DFT results

Task: estimate the r2SCAN+rVV10 with HSE06 band edges result for Mo substituting for vanadium in alpha-divanadium pentoxide [No. 59] (remark: further charges may be stable).
Answer: emission width at 300 K (hole capture at charge 0) 0.52 eV